At the MACE-MPA-0 (machine-learned potential) level, zirconium trialuminide (ZrAl<sub>3</sub>) (space group No. 221) (at 12 GPa) shows a lowest optical phonon at the zone centre (negative if imaginary) of 242.3 cm⁻¹.
At the r2SCAN+rVV10 level, SnWS4 (space group Cm) shows a lowest optical phonon at the zone centre (negative if imaginary) of 42.68 cm⁻¹.